First-principles data

Task: estimate the HSE12s result for Ag4CuNCl2 (Immm, #71).
Answer: unit cell volume (Z = 2) 329.5 Å³

Task: estimate the DFT-r2SCAN result for Zr3TiNb2Ge4 (Amm2, #38).
Answer: unit cell volume (20 atoms) 359.1 Å³

Q: What does DFT-r2SCAN give for HfPdNi2Ge2 (P4mm, #99)?
A: The unit cell volume is 87.87 Å³ and the number of formula units Z is 1.

Task: estimate the DFT-r2SCAN result for Y2ScSi2 (Immm, #71).
Answer: unit cell volume (Z = 2) 224.7 Å³

Q: What does vdW-DF-C09 give for GaBP2 (P3m1, #156)?
A: The unit cell volume (4 atoms) is 64.02 Å³.

Task: estimate the r2SCAN+rVV10 result for NaScTe2 (R-3m).
Answer: unit cell volume (hexagonal axes, Z = 6) 683.8 Å³

Q: What does DFT-HSE06 give for TaO(AsO4) (P4/n, #85)?
A: The unit cell volume is 176.8 Å³ and the number of formula units Z is 2.

Q: What does DFT-PBEsol give for Sc8AsP3Te4 (R-3m)?
A: The unit cell volume (hexagonal axes) is 1024 Å³ and the number of atoms in the cell is 48.